Compound	Space group	Functional	Remark	Result
SrMgZn2Ge2	P-3m1	r²SCAN	-	cell volume 124.7 Å³; number of formula units Z 1; volume per atom 20.79 Å³
PbMn19O20	#87	r²SCAN+U	-	volume of the conventional unit cell (80 atoms) 907.2 Å³
Sn3Ge4Si3	Cm	GGA-PBEsol	-	unit-cell volume 499.7 Å³; number of formula units Z 2
YScSe2	#8	BEEF-vdW	-	cell volume 181.3 Å³; number of atoms in the cell 8; volume per atom 22.66 Å³
BaBiF6	R-3m	r²SCAN	-	unit cell volume (hexagonal axes, Z = 3) 389.8 Å³
TaCoCuAl	#25	r²SCAN	-	cell volume (Z = 1) 54.17 Å³
K2Zn2TeS4	#12	r²SCAN+rVV10	-	unit cell volume 464.9 Å³; number of atoms in the cell 18
Zr6FeCo5	Cmmm	GGA-PBEsol	-	unit cell volume 372.9 Å³; number of atoms in the cell 24; volume per atom 15.54 Å³
FrEuSb	#129	r²SCAN+rVV10	-	unit cell volume (Z = 2) 275.9 Å³
KTaO3	#221	r²SCAN+rVV10	-	cell volume V (5 atoms) 63.10 Å³; volume per atom 12.62 Å³
W3Mo9Ge4	#6	r²SCAN	-	unit-cell volume 241.3 Å³; number of atoms in the cell 16
Os2B3	#194	r²SCAN	-	unit cell volume (10 atoms) 95.60 Å³; volume per atom 9.560 Å³
UBO4	#141	r²SCAN+U	-	volume of the unit cell 257.0 Å³; number of formula units Z 4
PdZn3	I4/mmm	PET-MAD-S 1.6 (machine-learned potential)	-	volume of the conventional unit cell (16 atoms) 222.6 Å³
ScInN2	#156	GGA-PBEsol	-	cell volume 142.1 Å³; number of formula units Z 3
Li2UN2	#164	PET-OMat-S (machine-learned potential)	-	cell volume V (Z = 1) 58.07 Å³; volume per atom 11.61 Å³
Sr2Au2InAg	#1	GGA-PBEsol	-	unit cell volume (Z = 1) 149.7 Å³
Sr2CaSnTe4	#10	PET-OMat-S (machine-learned potential)	-	unit cell volume 285.1 Å³; number of formula units Z 1
Ca2SnGe2	#127	r²SCAN	-	volume of the unit cell (Z = 2) 245.1 Å³; volume per atom 24.51 Å³
LaNiZn	#189	r²SCAN	-	unit cell volume (Z = 3) 177.5 Å³
Cu3Ti2O6	#12	r²SCAN	-	unit cell volume (22 atoms) 266.4 Å³
Ni5AlAs	P4/mmm	r²SCAN	-	unit cell volume (Z = 1) 82.92 Å³
Ba3CaRhO6	R-3c	r²SCAN	-	conventional cell volume (hexagonal axes) 1063 Å³; number of formula units Z 6
HgInSe	P-6m2	DFT-LDA	-	unit cell volume 164.0 Å³; number of atoms in the cell 6; volume per atom 27.33 Å³
BaRh2Ge2	Fddd	r²SCAN	-	conventional cell volume 873.6 Å³; number of formula units Z 8; volume per atom 21.84 Å³
TiZr2TaSe8	#12	GFN1-xTB (tight binding)	doubtful: it relaxed to a cell whose proportions differ from the given one's by over 8%	unit cell volume 511.0 Å³; number of atoms in the cell 24
Zr3P4	#220	GGA-PBEsol	-	volume of the unit cell (28 atoms) 473.8 Å³
Pb4SiGe7	#156	GGA-PBE	-	unit-cell volume (12 atoms) 355.0 Å³; volume per atom 29.59 Å³
LiCaGa2	#216	PET-MAD-S 1.6 (machine-learned potential)	-	unit-cell volume 302.2 Å³; number of atoms in the cell 16; volume per atom 18.89 Å³
NaLiCdF4	Imma	r²SCAN	-	volume of the conventional unit cell (28 atoms) 366.0 Å³
KW3Cl9	#162	r²SCAN+U	-	volume of the unit cell (26 atoms) 674.2 Å³
Ti3Rh2Ag	#123	MACE-MPA-0 (machine-learned potential)	-	unit-cell volume 94.52 Å³; number of atoms in the cell 6